Simulation summary

r²SCAN+rVV10 run on rhombohedral FrAcS2 (R-3m) finished: band gap pressure coefficient = -34.1 meV/GPa, theoretical band gap volume deformation potential = 1.32 eV, theoretical dE_g^dir/d ln V = 1.85 eV, incompressibility K = 38.5 GPa
r²SCAN+U run on monoclinic La3Fe2O10 (C2/m) finished: saturation magnetisation μ_0M_s = 0.42 T, DOS spin polarization at EF = -100 %
r²SCAN+rVV10 run on Sb(01-12)–single-layer HfS2 interface finished: work of separation without relaxation = 0.356 J m⁻², contact work function = 4.309 eV
DFT (r2SCAN) run on MgVZn6 (P4/mmm) finished: EFG tensor eigenvalue Vzz for Mg = 0.44 ×10²¹ V/m², (Vxx − Vyy)/Vzz at the Mg site = 0.02, unsigned quadrupole coupling constant (QCC) of Mg = 2.13 MHz, highest Mg NQR frequency = 0.640 MHz, EFG tensor eigenvalue Vzz for V = -2.16 ×10²¹ V/m², (Vxx − Vyy)/Vzz at the V site = 0.97
DFT (r2SCAN) run on Cs2AuBi (P21/m) finished: net magnetic moment μ = 0.00 μB per atom
r²SCAN+rVV10 run on orthorhombic BaCaZnSb2 (Cmc21), 600 K finished: phonon thermal conductivity (κph) = 0.99 W/mK, isotopically pure lattice thermal conductivity = 0.99 W/mK, lattice thermal conductivity at a crystallite size of 100 nm = 0.84 W/mK, phonon thermal diffusivity = 0.75 mm²/s, heat capacity at constant volume (Cv) = 1.32 MJ/(m³ K), anharmonic linewidth/frequency (heat-capacity-weighted, %) = 3.9
DFT (r2SCAN) run on orthorhombic Y3HfN4 (Cmmm), (010) surface plane, N termination above 2 Y finished: electron work function = 1.40 eV
DFT (r2SCAN) run on HfRhSn (F-43m) finished: formation energy per atom = -0.75 eV/atom